r2SCAN gives Ba₃Bi₂O₉Ru (space group P3̄c1) an average net Bader charge per Ba atom of 1.60 e, an average net Bader charge per Bi atom of 2.09 e, an average net Bader charge per Ru atom of 2.07 e and an average net Bader charge per O atom of -1.23 e.

r2SCAN gives ThOSe (space group P4/nmm) an average net Bader charge per Th atom of 2.54 e, an average net Bader charge per O atom of -1.37 e and an average net Bader charge per Se atom of -1.17 e.

r²SCAN+rVV10 gives BaLa₄S₆ (space group Cmcm) an average net Bader charge per Ba atom of 1.49 e, an average net Bader charge per La atom of 1.75 e and an average net Bader charge per S atom of -1.41 e.

r²SCAN+U predicts that FeK₃O₃ (space group C2/m) has an average net Bader charge per K atom of 0.82 e, an average net Bader charge per Fe atom of 1.65 e and an average net Bader charge per O atom of -1.37 e.

r2SCAN gives BrO₃TiY (space group C2/m) an average net Bader charge per Y atom of 2.22 e, an average net Bader charge per Ti atom of 2.34 e, an average net Bader charge per O atom of -1.27 e and an average net Bader charge per Br atom of -0.75 e.

r²SCAN+U+rVV10 predicts that Cl₅CrKMn (space group C2/c) has an average net Bader charge per K atom of 0.88 e, an average net Bader charge per Mn atom of 1.41 e, an average net Bader charge per Cr atom of 1.41 e and an average net Bader charge per Cl atom of -0.74 e.

r2SCAN gives As₂La₂OSc₂ (space group I4/mmm) an average net Bader charge per La atom of 1.16 e, an average net Bader charge per Sc atom of 1.53 e, an average net Bader charge per As atom of -1.94 e and an average net Bader charge per O atom of -1.50 e.

r2SCAN gives discandium carbide (space group Fd3̄m) an average net Bader charge per Sc atom of 1.46 e and an average net Bader charge per C atom of -2.31 e.

r2SCAN predicts that Mg3Ag6Al2 (space group P-1) has an average net Bader charge per Mg atom of 1.54 e, an average net Bader charge per Ag atom of -0.94 e and an average net Bader charge per Al atom of 0.51 e.

r2SCAN gives ordered Ba₀.₇₅Sr₀.₂₅O (space group Pm3̄m) an average net Bader charge per Ba atom of 1.47 e, an average net Bader charge per Sr atom of 1.56 e and an average net Bader charge per O atom of -1.49 e.

r²SCAN+U predicts that F₁₄K₅Ti₃ (space group P4/mnc) has an average net Bader charge per K atom of 0.90 e, an average net Bader charge per Ti atom of 2.21 e and an average net Bader charge per F atom of -0.80 e.

r2SCAN gives GePt₅Zn₂ (space group Pbam) an average net Bader charge per Pt atom of -0.46 e, an average net Bader charge per Zn atom of 0.76 e and an average net Bader charge per Ge atom of 0.77 e.

r²SCAN+rVV10 predicts that C₂₄H₃₄N₂O₁₂ (space group P1̄) has an average net Bader charge per C atom of 0.33 e, an average net Bader charge per H atom of 0.28 e, an average net Bader charge per O atom of -1.25 e and an average net Bader charge per N atom of -1.16 e.

r2SCAN gives Ag₂Ga₃Sn (space group Cmcm) an average net Bader charge per Ag atom of -0.28 e, an average net Bader charge per Ga atom of 0.11 e and an average net Bader charge per Sn atom of 0.21 e.

r²SCAN+U+rVV10 gives AgBr₅MnTl₂ (space group Cmc2₁) an average net Bader charge per Tl atom of 0.69 e, an average net Bader charge per Ag atom of 0.47 e, an average net Bader charge per Mn atom of 1.36 e and an average net Bader charge per Br atom of -0.64 e.

r2SCAN gives AsCrO₆Tl (space group C2) an average net Bader charge per Tl atom of 1.77 e, an average net Bader charge per Cr atom of 2.07 e, an average net Bader charge per As atom of 2.88 e and an average net Bader charge per O atom of -1.12 e.

r2SCAN gives GaLaMg (space group Pnma) an average net Bader charge per La atom of 1.12 e, an average net Bader charge per Mg atom of 0.93 e and an average net Bader charge per Ga atom of -2.05 e.

r2SCAN predicts that Cu2CdCl4 (space group P-42m) has an average net Bader charge per Cu atom of 0.65 e, an average net Bader charge per Cd atom of 1.16 e and an average net Bader charge per Cl atom of -0.61 e.

r2SCAN predicts that CaRhBi (space group Pnma) has an average net Bader charge per Ca atom of 1.38 e, an average net Bader charge per Rh atom of -1.02 e and an average net Bader charge per Bi atom of -0.36 e.

r2SCAN predicts that Ca₃Rh₂Sn₇ (space group Cmmm) has an average net Bader charge per Ca atom of 1.40 e, an average net Bader charge per Rh atom of -1.13 e and an average net Bader charge per Sn atom of -0.28 e.

r2SCAN predicts that CsN₃O₄S₂ (space group P2₁/c) has an average net Bader charge per Cs atom of 0.93 e, an average net Bader charge per N atom of -0.16 e, an average net Bader charge per S atom of 2.40 e and an average net Bader charge per O atom of -1.32 e.

r2SCAN gives Al₈IrZr₂ (space group P4/mmm) an average net Bader charge per Zr atom of 0.92 e, an average net Bader charge per Ir atom of -5.18 e and an average net Bader charge per Al atom of 0.42 e.

r²SCAN+U gives rhombohedral iron chlorine boracite an average net Bader charge per Fe atom of 1.50 e, an average net Bader charge per B atom of 2.44 e, an average net Bader charge per O atom of -1.60 e and an average net Bader charge per Cl atom of -0.73 e.

r2SCAN gives GeNNi₂Sr (space group Cmcm) an average net Bader charge per Sr atom of 1.41 e, an average net Bader charge per Ni atom of 0.09 e, an average net Bader charge per Ge atom of -0.26 e and an average net Bader charge per N atom of -1.32 e.